{"compound": "Ba3SSe2", "space_group": "Immm, No. 71", "system": "for T = 300 K", "method": "r²SCAN+rVV10", "lattice heat conductivity [W m⁻¹ K⁻¹]": 5.3, "isotopically pure lattice thermal conductivity [W m⁻¹ K⁻¹]": 5.4, "phonon thermal conductivity κ_ph in grains of size 100 nm [W m⁻¹ K⁻¹]": 3.3, "lattice thermal diffusivity α_L [mm²/s]": 4.6, "constant-volume volumetric heat capacity ρc_v [MJ/(m³ K)]": 1.16, "heat-capacity-weighted anharmonic linewidth-to-frequency ratio in percent": 1.6}
{"compound": "AsSeSi", "space_group": "Pnna, No. 52", "system": "for T = 600 K", "method": "r²SCAN+rVV10", "lattice heat conductivity [W m⁻¹ K⁻¹]": 2.9, "isotopically pure lattice thermal conductivity [W m⁻¹ K⁻¹]": 2.9, "phonon thermal conductivity κ_ph in grains of size 100 nm [W m⁻¹ K⁻¹]": 2.0, "lattice thermal diffusivity α_L [mm²/s]": 1.8, "constant-volume volumetric heat capacity ρc_v [MJ/(m³ K)]": 1.63, "heat-capacity-weighted anharmonic linewidth-to-frequency ratio in percent": 1.9}
{"compound": "Ac2O5PtRa", "space_group": "P4/mbm, No. 127", "system": "for T = 300 K", "method": "r2SCAN meta-GGA", "lattice heat conductivity [W m⁻¹ K⁻¹]": 2.6, "isotopically pure lattice thermal conductivity [W m⁻¹ K⁻¹]": 2.7, "phonon thermal conductivity κ_ph in grains of size 100 nm [W m⁻¹ K⁻¹]": 2.1, "lattice thermal diffusivity α_L [mm²/s]": 1.3, "constant-volume volumetric heat capacity ρc_v [MJ/(m³ K)]": 2.09, "heat-capacity-weighted anharmonic linewidth-to-frequency ratio in percent": 2.6}
{"compound": "Cu2P2Th", "space_group": "P-3m1, No. 164", "system": "for T = 300 K", "method": "r2SCAN meta-GGA", "κ_lat (a axis) [W m⁻¹ K⁻¹]": 11, "lattice thermal conductivity along the b axis [W m⁻¹ K⁻¹]": 11, "lattice thermal conductivity along the c axis [W m⁻¹ K⁻¹]": 5.3}
{"compound": "F2Sr2Te", "space_group": "I4/mmm, No. 139", "system": "for T = 600 K", "method": "r2SCAN meta-GGA", "κ_lat (a axis) [W m⁻¹ K⁻¹]": 2.1, "lattice thermal conductivity along the b axis [W m⁻¹ K⁻¹]": 2.1, "lattice thermal conductivity along the c axis [W m⁻¹ K⁻¹]": 1.4}
{"compound": "ZnBeS2", "space_group": "Pmn21", "system": "at 600 K", "method": "r2SCAN meta-GGA", "κ_lat (a axis) [W m⁻¹ K⁻¹]": 10, "lattice thermal conductivity along the b axis [W m⁻¹ K⁻¹]": 7.6, "lattice thermal conductivity along the c axis [W m⁻¹ K⁻¹]": 7.9}
{"compound": "Cs3AuGe4", "space_group": "Pmmn", "system": "at 300 K", "method": "r2SCAN meta-GGA", "κ_lat (a axis) [W m⁻¹ K⁻¹]": 0.36, "lattice thermal conductivity along the b axis [W m⁻¹ K⁻¹]": 0.28, "lattice thermal conductivity along the c axis [W m⁻¹ K⁻¹]": 0.59}
{"compound": "Mg2VF6", "space_group": "P42/mnm", "system": "at 600 K", "method": "r²SCAN+U", "lattice heat conductivity [W m⁻¹ K⁻¹]": 6.7, "isotopically pure lattice thermal conductivity [W m⁻¹ K⁻¹]": 6.7, "phonon thermal conductivity κ_ph in grains of size 100 nm [W m⁻¹ K⁻¹]": 5.7, "lattice thermal diffusivity α_L [mm²/s]": 1.9, "constant-volume volumetric heat capacity ρc_v [MJ/(m³ K)]": 3.44, "heat-capacity-weighted anharmonic linewidth-to-frequency ratio in percent": 3.1}